Within r²SCAN, Mg2Ag5Ga2 (C2/c) is found to have a Ga NQCC (absolute value) of 23.2 MHz and a highest Ga NQR frequency of 12.1 MHz.
MgRu2Sb2 (magnesium ruthenium antimonide) (No. 139) was studied in r²SCAN, where its Ru NQCC (absolute value) equals 4.53 MHz, its highest Ru NQR frequency equals 1.36 MHz, its Vzz(Sb) equals 8.58 ×10²¹ V/m², its (Vxx − Vyy)/Vzz at the Sb site equals 0.00, its Sb NQCC (absolute value) equals 113 MHz and its highest Sb NQR frequency equals 33.8 MHz.
LuGeO3Cl (No. 12) was studied in r²SCAN, where its Ge NQCC (absolute value) equals 38.9 MHz, its highest Ge NQR frequency equals 6.03 MHz, its Vzz(Cl) equals 1.01 ×10²¹ V/m², its (Vxx − Vyy)/Vzz at the Cl site equals 0.67, its Cl NQCC (absolute value) equals 1.99 MHz and its highest Cl NQR frequency equals 1.07 MHz.
Within r²SCAN, RbMgScF6 (Imma) is found to have a Mg NQCC (absolute value) of 7.54 MHz, a highest Mg NQR frequency of 2.26 MHz, a Vzz(Sc) of 2.71 ×10²¹ V/m², a (Vxx − Vyy)/Vzz at the Sc site of 0.86, a Sc NQCC (absolute value) of 14.4 MHz and a highest Sc NQR frequency of 2.85 MHz.